Calculated properties

Q: What does r2SCAN meta-GGA give for ZrTe (space group P-6m2) (+1.2% uniaxial strain along [0001])?
A: The energy difference ΔE with respect to the unstrained lattice is 1.398 meV atom⁻¹ and the uniaxial stress σ (positive in tension) is 1.566 GPa.